First-principles data

compound, symmetry, method, result
Sc2AuZn3, Pmm2, r²SCAN, mean Bader charge on scandium atoms 1.58 e; mean Bader charge on gold atoms -1.49 e; mean Bader charge on zinc atoms -0.56 e
CaPd3Ge2, C2/m, r²SCAN, mean Bader charge on calcium atoms 1.43 e; mean Bader charge on palladium atoms -0.50 e; mean Bader charge on germanium atoms 0.04 e
KHoMo2O8, Pbcn, r²SCAN, mean Bader charge on potassium atoms 0.90 e; mean Bader charge on holmium atoms 2.29 e; mean Bader charge on molybdenum atoms 2.75 e; mean Bader charge on oxygen atoms -1.09 e
Ba2YbSbO6, Fm-3m, r²SCAN, mean Bader charge on barium atoms 1.58 e; mean Bader charge on ytterbium atoms 2.15 e; mean Bader charge on antimony atoms 3.05 e; mean Bader charge on oxygen atoms -1.39 e
Ta4BC2, Cmcm, r²SCAN, mean Bader charge on tantalum atoms 1.42 e; mean Bader charge on boron atoms -1.65 e; mean Bader charge on carbon atoms -2.02 e
CuAl2-type Cr2B, -, r²SCAN, mean Bader charge on chromium atoms 0.55 e; mean Bader charge on boron atoms -1.11 e
Nb3MnB7, Cmcm, r²SCAN, mean Bader charge on niobium atoms 1.41 e; mean Bader charge on manganese atoms 0.62 e; mean Bader charge on boron atoms -0.69 e
La9Co2In3, P-3m1, r²SCAN, mean Bader charge on lanthanum atoms 0.93 e; mean Bader charge on cobalt atoms -1.37 e; mean Bader charge on indium atoms -1.89 e
HfMnB4, P6/mmm, r²SCAN, mean Bader charge on hafnium atoms 1.67 e; mean Bader charge on manganese atoms 0.99 e; mean Bader charge on boron atoms -0.67 e
CaMn4O8, R-3m, r²SCAN+U, mean Bader charge on calcium atoms 1.65 e; mean Bader charge on manganese atoms 1.86 e; mean Bader charge on oxygen atoms -1.14 e
CuCoTiS4, Imma, r²SCAN, mean Bader charge on copper atoms 0.61 e; mean Bader charge on cobalt atoms 0.84 e; mean Bader charge on titanium atoms 1.86 e; mean Bader charge on sulfur atoms -0.83 e
Ba2Cu3ScO6, P4/mmm, r²SCAN+U, mean Bader charge on barium atoms 1.53 e; mean Bader charge on copper atoms 0.87 e; mean Bader charge on scandium atoms 2.12 e; mean Bader charge on oxygen atoms -1.30 e
Rb3TlOs2O8, P-3m1, r²SCAN, mean Bader charge on rubidium atoms 0.88 e; mean Bader charge on thallium atoms 0.84 e; mean Bader charge on osmium atoms 2.29 e; mean Bader charge on oxygen atoms -1.01 e
Li7N2Cl, R-3m, r²SCAN, mean Bader charge on lithium atoms 0.86 e; mean Bader charge on nitrogen atoms -2.51 e; mean Bader charge on chlorine atoms -0.97 e
Cs2MgCd2Te4, C2/m, r²SCAN+rVV10, mean Bader charge on cesium atoms 0.76 e; mean Bader charge on magnesium atoms 1.63 e; mean Bader charge on cadmium atoms 0.55 e; mean Bader charge on tellurium atoms -1.06 e
CsCo2Cl6, C2/m, r²SCAN+U+rVV10, mean Bader charge on cesium atoms 0.89 e; mean Bader charge on cobalt atoms 1.28 e; mean Bader charge on chlorine atoms -0.57 e
Ti2CrCo, Fm-3m, r²SCAN, mean Bader charge on titanium atoms 1.11 e; mean Bader charge on chromium atoms -0.71 e; mean Bader charge on cobalt atoms -1.52 e
EuSiTeO6, P312, r²SCAN, mean Bader charge on europium atoms 1.82 e; mean Bader charge on silicon atoms 3.31 e; mean Bader charge on tellurium atoms 3.30 e; mean Bader charge on oxygen atoms -1.40 e
YIr2AlB, Cmcm, r²SCAN, mean Bader charge on yttrium atoms 1.85 e; mean Bader charge on iridium atoms -2.01 e; mean Bader charge on aluminum atoms 2.02 e; mean Bader charge on boron atoms 0.14 e
Ca3Ir4Ge4, I-43m, r²SCAN, mean Bader charge on calcium atoms 1.43 e; mean Bader charge on iridium atoms -1.16 e; mean Bader charge on germanium atoms 0.09 e
La4CoGa12, Im-3m, r²SCAN, mean Bader charge on lanthanum atoms 1.28 e; mean Bader charge on cobalt atoms -0.35 e; mean Bader charge on gallium atoms -0.40 e
GdOBr, P4/nmm, r²SCAN+rVV10, mean Bader charge on gadolinium atoms 2.10 e; mean Bader charge on oxygen atoms -1.35 e; mean Bader charge on bromine atoms -0.75 e
YHfAg6, Pmm2, r²SCAN, mean Bader charge on yttrium atoms 1.73 e; mean Bader charge on hafnium atoms 1.64 e; mean Bader charge on silver atoms -0.56 e
LaHfNi4Al2, P-6m2, r²SCAN, mean Bader charge on lanthanum atoms 1.35 e; mean Bader charge on hafnium atoms 1.61 e; mean Bader charge on nickel atoms -1.49 e; mean Bader charge on aluminum atoms 1.51 e
BaMgAg2Zn, Imm2, r²SCAN, mean Bader charge on barium atoms 1.21 e; mean Bader charge on magnesium atoms 1.33 e; mean Bader charge on silver atoms -0.90 e; mean Bader charge on zinc atoms -0.74 e
Zr3FeSi3, C2/m, r²SCAN, mean Bader charge on zirconium atoms 1.40 e; mean Bader charge on iron atoms -0.48 e; mean Bader charge on silicon atoms -1.24 e
TlGaCl4, P2_1/m, r²SCAN+rVV10, mean Bader charge on thallium atoms 0.80 e; mean Bader charge on gallium atoms 1.65 e; mean Bader charge on chlorine atoms -0.61 e
Nb2Ni3Zn, Fmmm, r²SCAN, mean Bader charge on niobium atoms 0.96 e; mean Bader charge on nickel atoms -0.57 e; mean Bader charge on zinc atoms -0.22 e
GdY2Rh2PdTl3, Amm2, r²SCAN, mean Bader charge on gadolinium atoms 1.51 e; mean Bader charge on yttrium atoms 1.69 e; mean Bader charge on rhodium atoms -1.40 e; mean Bader charge on palladium atoms -0.78 e; mean Bader charge on thallium atoms -0.44 e
Zr4RhBi2, I4/mcm, r²SCAN, mean Bader charge on zirconium atoms 1.16 e; mean Bader charge on rhodium atoms -2.02 e; mean Bader charge on bismuth atoms -1.32 e
Cs3SbO4, Pnma, r²SCAN+rVV10, mean Bader charge on cesium atoms 0.85 e; mean Bader charge on antimony atoms 2.71 e; mean Bader charge on oxygen atoms -1.32 e
InCrO3, Pnma, r²SCAN+U, mean Bader charge on indium atoms 1.97 e; mean Bader charge on chromium atoms 1.87 e; mean Bader charge on oxygen atoms -1.28 e